First-principles data

Formula	Space group	Functional	Result
Pd₂Cu₃	C2/m	HSE	unit cell volume 132.8 Å³; number of atoms in the cell 10; volume per atom 13.28 Å³
Cu₃Ga₃SiSe₈	P-4	r²SCAN	unit cell volume 336.4 Å³; number of formula units Z 1
Sr₂CrO₄	P2₁/m	r²SCAN+U	unit cell volume 212.1 Å³; number of atoms in the cell 14
FeCo3Ga4	P4/mmm	GGA-PBEsol	unit cell volume 91.75 Å³; number of formula units Z 1
alpha-beryllium dibromide	-	HSEsol	unit cell volume 359.3 Å³; number of formula units Z 4
cubic spinel zinc gallium oxide	-	PET-OMat-S (machine-learned potential)	unit cell volume (56 atoms) 606.3 Å³; volume per atom 10.83 Å³
Sn₂GeSTe₂	P3m1	MACE-MPA-0 (machine-learned potential)	unit cell volume 175.5 Å³; number of atoms in the cell 6; volume per atom 29.26 Å³
Al₂GaB₃N₆	P31m	PET-MAD-S 1.6 (machine-learned potential)	unit cell volume 99.87 Å³; number of formula units Z 1